Computed values

r²SCAN run on Fe13Cu2Si4 (space group Cmcm) finished: unit cell volume (Z = 4) = 864.9 Å³
r²SCAN run on YLuF2Cl4 (space group C2) finished: unit cell volume = 320.4 Å³, number of formula units Z = 2, volume per atom = 20.02 Å³
r2SCAN+rVV10 run on Co2Fe3Cl14 (space group P1) finished: unit cell volume = 427.5 Å³, number of atoms in the cell = 19
PBE run on Cd2SSe (space group R3m) finished: unit cell volume (hexagonal axes, 24 atoms) = 669.9 Å³
PBEsol run on Ga2GeSiO7 (space group Cm) finished: unit cell volume = 238.9 Å³, number of atoms in the cell = 22
r²SCAN run on La2OS2 (space group Cmc21) finished: unit cell volume (Z = 4) = 463.3 Å³
SevenNet-l3i5 (machine-learned potential) run on FeBiO4 (space group Cmmm) finished: unit cell volume (12 atoms) = 152.5 Å³
MACE-MPA-0 (machine-learned potential) run on CaPd2P2 (space group I4/mmm) finished: unit cell volume = 170.3 Å³, number of atoms in the cell = 10, volume per atom = 17.03 Å³